* Al$_{5}$Ga$_{3}$Ge$_{4}$O$_{20}$ (space group P1): OFR2 (remark: doubtful: it includes the strain energy of another functional's geometry) enthalpy of formation -2.28 eV per atom
* hexagonal tantalum diboride: PBE0 Debye temperature (Θ$_{D}$) 668 K [expt.: Debye temperature 452 K (calorimetric, low-temperature heat capacity)]